## Gd4O4Se3 (Amm2)
HSE06 with independent particles, at long wavelengths results
static-limit birefringence Δn(0) at the HSE06 independent-particle level: 1.091
HSE06 independent-particle refractive index in the long-wavelength limit: 2.64

## Ba2AgF8 (Immm)
HSE06 with independent particles, at long wavelengths results
static-limit birefringence Δn(0) at the HSE06 independent-particle level: 0.300
HSE06 independent-particle refractive index in the long-wavelength limit: 1.72